| crystal | space group | functional | remark | result |
|---|---|---|---|---|
| Zr3Sc2N4 | P-3m1 | r²SCAN+D3(BJ)-ATM | - | volume of the unit cell (9 atoms) 117.3 Å³ |
| Ba3CaTa4Ir4 | I4mm | DFT-PBEsol | - | unit cell volume (24 atoms) 612.9 Å³ |
| PbCdNa2S2Se2 | Fmm2 | AM05 | - | volume of the conventional unit cell 947.1 Å³; number of formula units Z 4; volume per atom 29.60 Å³ |
| Rh2BaP2 | I4/mmm | DFT-r2SCAN | - | unit cell volume 198.4 Å³; number of atoms in the cell 10 |
| InAlP6O18 | P1 | DFT-PBE | - | unit cell volume (26 atoms) 338.2 Å³; volume per atom 13.01 Å³ |
| Ni2Pt2Cr | C2/m | DFT-PBEsol | not the ground state | conventional cell volume 124.6 Å³; number of formula units Z 2; volume per atom 12.46 Å³ |
| PdTi2BaAs4 | P-1 | DFT-r2SCAN | - | unit-cell volume (Z = 4) 689.3 Å³ |
| Cu3TaAs2I2 | Cmm2 | PET-MAD-S 1.6 (machine-learned potential) | - | unit cell volume 405.5 Å³; number of atoms in the cell 16; volume per atom 25.34 Å³ |
| L12 Rh3Ta | Pm-3m | SevenNet-0 (machine-learned potential) | - | unit cell volume 59.51 Å³; number of atoms in the cell 4 |
| Bi7Ni6Sc6Y2SrK3Se3 | R3m | r²SCAN+rVV10 | - | unit cell volume (hexagonal axes, Z = 3) 2191 Å³ |
| Mo5Ta | P-1 | PET-MAD-S 1.6 (machine-learned potential) | - | volume of the unit cell 96.48 Å³; number of atoms in the cell 6 |
| ytterbium(II) hydride | P-62m | DFT-r2SCAN | - | unit cell volume 97.92 Å³; number of formula units Z 3; volume per atom 10.88 Å³ |